When tetragonal TiAu<sub>2</sub>Al (space group P4/mmm) is calculated with PBEsol+DMFT, the electronic heat capacity coefficient γ is 12.240 mJ/(mol K²).

We ran r2SCAN on rhombohedral Sr<sub>2</sub>LaBiO<sub>6</sub> (space group R-3) and found that its isochoric heat capacity (50 K) is 55 J/(mol K), its isochoric heat capacity (100 K) is 115 J/(mol K), its isochoric heat capacity (200 K) is 183 J/(mol K), its isochoric heat capacity (298 K) is 212 J/(mol K), its isochoric heat capacity (600 K) is 239 J/(mol K) and its isochoric heat capacity (1000 K) is 245 J/(mol K).

We ran PBEsol+DMFT on the (101) face of tetragonal ScTi<sub>2</sub>Co<sub>3</sub> (space group P4/mmm) (11.3 Å thick film) and found that its electronic heat capacity coefficient γ is 28.608 mJ/(mol K²).

We ran r2SCAN on rhombohedral Ba<sub>2</sub>YBiO<sub>6</sub> (space group R-3) and found that its isochoric heat capacity (50 K) is 56 J/(mol K), its isochoric heat capacity (100 K) is 118 J/(mol K), its isochoric heat capacity (200 K) is 183 J/(mol K), its isochoric heat capacity (298 K) is 211 J/(mol K), its isochoric heat capacity (600 K) is 238 J/(mol K) and its isochoric heat capacity (1000 K) is 245 J/(mol K).

When Y3CoIn3Ge2 (space group P-62m) is calculated with r2SCAN, the energy above hull is 28 meV/atom, the cohesive energy is 4.22 eV/atom, the states at Fermi level is 0.24 per eV per atom, the unenhanced Sommerfeld coefficient is 5.04 mJ/(mol K²) and the density is 6.99 g/cm³.

When B8O (space group Pm) is calculated with r2SCAN, the vibrational entropy (50 K) is 0.0 J/(mol K), the vibrational entropy (100 K) is 2.7 J/(mol K), the vibrational entropy (200 K) is 18.9 J/(mol K), the vibrational entropy (298 K) is 46.8 J/(mol K), the vibrational entropy (600 K) is 141.3 J/(mol K) and the vibrational entropy (1000 K) is 237.6 J/(mol K).

When orthorhombic Sc<sub>3</sub>Se<sub>4</sub> (space group Cmmm) is calculated with a learned potential, harmonic, on a structure that the potential relaxed and DFT didn't, the ratio of the lowest phonon gap's upper edge to its lower (1 if there is no gap) by a learned potential is 1, the zero-point energy by a learned potential is 32.2 meV per atom and the vibrational entropy at 298 K by a learned potential is 225.4 J/(mol K).

We ran r2SCAN on orthorhombic Fe<sub>3</sub>Al<sub>2</sub> (space group Fdd2) and found that its energy above hull is 82 meV/atom, its cohesive energy is 4.39 eV/atom, its states at Fermi level is 0.48 per eV per atom, its unenhanced Sommerfeld coefficient is 5.70 mJ/(mol K²) and its density is 5.81 g/cm³.

We ran PBEsol+DMFT on cubic CdRhTe (space group F-43m) and found that its electronic heat capacity coefficient γ is 4.206 mJ/(mol K²).

We ran r2SCAN+U on rhombohedral gadolinium chromium borate (GdCr3(BO3)4) (space group R32) and found that its vibrational entropy (50 K) is 14 J/(mol K), its vibrational entropy (100 K) is 54 J/(mol K), its vibrational entropy (200 K) is 164 J/(mol K), its vibrational entropy (298 K) is 270 J/(mol K), its vibrational entropy (600 K) is 526 J/(mol K) and its vibrational entropy (1000 K) is 754 J/(mol K).

When orthorhombic Zr<sub>2</sub>Co<sub>2</sub>Ga (space group Immm) is calculated with r2SCAN, the energy above hull is 52 meV/atom, the cohesive energy is 5.13 eV/atom, the states at Fermi level is 0.67 per eV per atom, the unenhanced Sommerfeld coefficient is 7.85 mJ/(mol K²) and the density is 7.69 g/cm³.

When FeRhPd6 (space group P4/mmm) is calculated with r2SCAN, the energy above hull is 68 meV/atom, the cohesive energy is 4.38 eV/atom, the states at Fermi level is 0.94 per eV per atom, the unenhanced Sommerfeld coefficient is 17.76 mJ/(mol K²) and the density is 11.35 g/cm³.